First-principles data

ordered BaTe0.2S0.8 (space group C2/m, no. 12)
functional: r²SCAN+rVV10
elastic modulus c46: -9.6 GPa

potassium lanthanum magnesium sulfide (KLaMgS3) (space group Pnma, no. 62)
functional: r²SCAN+rVV10 shifted to the HSE06 gap
real part of the refractive index for E ∥ a at 589 nm: 2.25
refractive index along the b axis at 589 nm: 2.26
n_c(589 nm): 2.25

Na3ZnH5 (space group I4/mcm)
functional: HSE06
calculated band gap E_g: 4.5 eV

calcium tin telluride (Ca2SnTe3) (space group P-3m1, no. 164)
functional: MACE-MPA-0 (machine-learned potential)
lowest zone-center optical phonon frequency (negative if imaginary): 43.32 cm-1

orthorhombic In4Se3(010)/cubic CdS(100) interface
functional: r²SCAN+rVV10
work of separation: 0.51 J/m²
smallest cross-interface atomic separation: 2.57 Å
interfacial dipole energy: 0.61 eV

MnGa2S4 (space group I-4), temperature: 300, mass of: Mn, mass: 200.6
functional: Boltzmann equation in the hybrid HSE06, with Mn's mass set to 200.6
remark: without scattering by spins
κ_ph,b (300 K, HSE06 BTE, modified mass for one atomic species): 8.25 W/m·K
lattice thermal conductivity along the c axis at 300 K (BTE, HSE06) with the atomic mass of one element altered: 7.97 W/m·K

Li2Ba3Cu2MgGe2SiS12 (space group P1)
functional: r2SCAN
magnetic moment per atom: 0.0 μB per atom

Cs2NaAt3 (space group P-3m1, no. 164)
functional: HSE06
calculated band gap E_g: 3.7 eV